Calculated properties

When Li3AlTe3 in Pm is calculated with DFT-r2SCAN, the magnetization M is 0.00 μB/atom.

We ran r2SCAN+U on RbPdCrF6 in Amm2 and found that its magnetization M is 0.00 μB/atom.

When RbBaIrH6 in P63mc is calculated with DFT-r2SCAN, the magnetization M is 0.00 μB/atom.

When LiIn in Fd-3m is calculated with DFT-PBE, the magnetization M is 0.00 μB/atom.

We ran DFT-r2SCAN on Ti6O11 in C2/m (remark: the magnetic order is undecided) and found that its magnetization M is 0.12 μB/atom.

When FeBe3 in Pmmn is calculated with DFT-r2SCAN, the magnetization M is 0.00 μB/atom.

We ran DFT-r2SCAN on Rb3LuGe3O9 in C2221 and found that its magnetization M is 0.00 μB/atom.

When RbBiHf2O6 in Pmm2 is calculated with HSEsol, the magnetization M is 0.00 μB/atom.

When LiLaTi2O6 in Cmmm is calculated with DFT-r2SCAN, the magnetization M is 0.00 μB/atom.

When Sm(OH)S·H2O in Cm is calculated with DFT-r2SCAN (remark: 4f moments left out), the magnetization M is 0.00 μB/atom.

When LiCdIn in Pmma is calculated with DFT-r2SCAN, the magnetization M is 0.00 μB/atom.

We ran DFT-r2SCAN on SrZnSbF in P4/nmm and found that its magnetization M is 0.00 μB/atom.

We ran r2SCANh on NaLi2AuO2 in Pnnm and found that its magnetization M is 0.00 μB/atom.

When Fe2NiRh in P4/mmm is calculated with DFT-r2SCAN, the magnetization M is 1.99 μB/atom.

We ran DFT-r2SCAN on CsSH in I4/m and found that its magnetization M is 0.00 μB/atom.

When WOF4 in I4 is calculated with DFT-r2SCAN, the magnetization M is 0.00 μB/atom.